With r²SCAN, we obtain for orthorhombic BaRuAl4 (Pmma, no. 51) an abs(CQ) for Ru of 59.0 MHz and a highest zero-field quadrupole resonance frequency of the Ru nuclei of 17.7 MHz.

Calculations on the (10-14) facet of rhombohedral B6C (R-3m, no. 166) with the study of adsorption in HSE06+D4 (starting from r2SCAN's structures) yield a HSE06-D4 Ead of O of -1.92 eV.